First-principles data

Calculations on a (1 1 0)-oriented surface of chalcopyrite CdSnSb<sub>2</sub> (13.8 Å film) with DFT (PBEsol) yield a surface electron affinity of 4.39 eV. Calculations on a (0 1 0)-oriented surface of BaLaNO (Pca2<sub>1</sub>) (8.6 Å film) with HSE06 hybrid DFT yield a surface electron affinity of 0.84 eV.